First-principles data

At the DFT-PBEsol level, trigonal GaAlPSb (space group #156) shows a cell volume V of 98.10 Å³ and a number of formula units Z of 1.

At the WC level, Ta3Ti2C5 (space group C2/m) shows a unit-cell volume (20 atoms) of 213.1 Å³.

According to DFT-r2SCAN, tetragonal Fe$_{4}$IrCoSi$_{2}$ (space group #115) has a conventional cell volume (8 atoms) of 91.95 Å³.

At the DFT-r2SCAN level, SmRh6Be2In (space group Fm-3m) shows a volume of the conventional unit cell of 595.6 Å³ and a number of atoms in the cell of 40.

According to DFT-r2SCAN, tetragonal GaV$_{2}$O$_{4}$ (space group #141) has a unit cell volume of 292.0 Å³ and a number of atoms in the cell of 28.

At the DFT-r2SCAN level, Cs2BiCuBr6 (space group Cm) shows a unit cell volume of 718.0 Å³ and a number of atoms in the cell of 20.

According to DFT-PBEsol, tetragonal cadmium germanium arsenide (space group #115) has a volume of the unit cell (4 atoms) of 100.9 Å³ and a volume per atom of 25.23 Å³.

According to SevenNet-0 (machine-learned potential), tetragonal YHf$_{2}$Rh$_{3}$ (space group #123) has a unit-cell volume (6 atoms) of 111.7 Å³.